First-principles data

1. Ag3PTe4 in No. 31, electron transport: r2SCAN+SOC (remark: The undoped crystal's own electrons and holes change the coefficient by 10 μV/K or more up to 10¹⁸ per cm³ at 300 K, up to 10¹⁹ at 600 K and up to 10²⁰ at 900 K, and the second set's often at heavier doping and lower temperature too. Those values, of which some even have their sign reversed, hang on the gap, and on giving electrons and holes the same relaxation time. r2SCAN usually makes a gap too narrow. HSE06 gives these bands a gap of 0.52 eV) highest power factor over relaxation time (600 K) 20 ×10¹⁰ W/(m K² s), highest power factor over relaxation time (900 K) 26 ×10¹⁰ W/(m K² s)
2. BaBi2Nb2O9 in I4/mmm, holes: HSE06+SOC highest power factor over relaxation time (300 K) 7.8 ×10¹⁰ W/(m K² s), highest power factor over relaxation time (600 K) 16 ×10¹⁰ W/(m K² s), highest power factor over relaxation time (900 K) 24 ×10¹⁰ W/(m K² s)
3. CsK2Sb in Fm-3m, holes: HSE06+SOC highest power factor over relaxation time (300 K) 21 ×10¹⁰ W/(m K² s), highest power factor over relaxation time (600 K) 40 ×10¹⁰ W/(m K² s), highest power factor over relaxation time (900 K) 48 ×10¹⁰ W/(m K² s)
4. Pb2Te3 in No. 15, mobile holes (h⁺): HSE06+SOC highest power factor over relaxation time (300 K) 16 ×10¹⁰ W/(m K² s), highest power factor over relaxation time (600 K) 38 ×10¹⁰ W/(m K² s), highest power factor over relaxation time (900 K) 55 ×10¹⁰ W/(m K² s)
5. defect-spinel aluminium sulphide, electron transport: r2SCAN+SOC highest power factor over relaxation time (300 K) 6.7 ×10¹⁰ W/(m K² s), highest power factor over relaxation time (600 K) 20 ×10¹⁰ W/(m K² s), highest power factor over relaxation time (900 K) 35 ×10¹⁰ W/(m K² s)
6. B3 aluminium arsenide, electron transport: HSE06+SOC highest power factor over relaxation time (with a coefficient of at least 100 microvolt per K, 900 K) 45 ×10¹⁰ W/(m K² s)
7. TeSe5 in No. 5, mobile holes (h⁺): HSE06+SOC highest power factor over relaxation time (300 K) 37 ×10¹⁰ W/(m K² s), highest power factor over relaxation time (600 K) 74 ×10¹⁰ W/(m K² s), highest power factor over relaxation time (900 K) 100 ×10¹⁰ W/(m K² s)
8. dirubidium disulfide (Rb2S2) in No. 189, electron transport: HSE06+SOC highest power factor over relaxation time (300 K) 6.8 ×10¹⁰ W/(m K² s), highest power factor over relaxation time (600 K) 26 ×10¹⁰ W/(m K² s), highest power factor over relaxation time (900 K) 49 ×10¹⁰ W/(m K² s)
9. Ba2SrB2S6 in No. 12, electron transport: r2SCAN+SOC highest power factor over relaxation time (with a coefficient of at least 100 microvolt per K, 300 K) 5.6 ×10¹⁰ W/(m K² s)
10. GaGeS in No. 166, electron transport: r2SCAN+SOC (remark: The undoped crystal's own electrons and holes change the coefficient by 10 μV/K or more up to 10¹⁸ per cm³ at 600 K and up to 10¹⁹ at 900 K, and the second set's often at heavier doping and lower temperature too. Those values hang on the gap, and on giving electrons and holes the same relaxation time. r2SCAN usually makes a gap too narrow. HSE06 gives these bands a gap of 0.67 eV) highest power factor over relaxation time (with a coefficient of at least 100 microvolt per K, 300 K) 1.6 ×10¹⁰ W/(m K² s), highest power factor over relaxation time (with a coefficient of at least 100 microvolt per K, 600 K) 4.6 ×10¹⁰ W/(m K² s)
11. C3S (Ca3SiO5) in No. 186, electron transport: HSE06+SOC highest power factor over relaxation time (300 K) 2.9 ×10¹⁰ W/(m K² s), highest power factor over relaxation time (600 K) 8.0 ×10¹⁰ W/(m K² s), highest power factor over relaxation time (900 K) 14 ×10¹⁰ W/(m K² s)
12. alpha-BeI2 in Ibam, holes: HSE06+SOC highest power factor over relaxation time (with a coefficient of at least 100 microvolt per K, 300 K) 5.1 ×10¹⁰ W/(m K² s)